At the r2SCAN+rVV10 level, orthorhombic RhCaSr3 (C2221, orthorhombic) shows a bare intraband plasma frequency ħω_p of 2.66 eV, an unscreened plasma energy (minimum over polarisation directions) of 2.59 eV, an energy of the lowest-lying plasmon of 5.51 eV, a localised surface plasmon Q factor (−ε_1/ε_2) for 633 nm light of 0.70, a solar-weighted absorptance of an optically thick sample of 40 % and a T_vis of a 10 nm film of 50 %. According to DFT (r2SCAN), orthorhombic Re2Ba2O9 (Pnma, orthorhombic) (temperature: 300) has a relative weight of four-phonon processes in the scattering of heat-conducting phonons at 300 K (r2SCAN Boltzmann transport) of 17.0 % and a mean free path above which phonons carry half of the heat at 300 K (Boltzmann transport, r²SCAN) of 1.3 nm.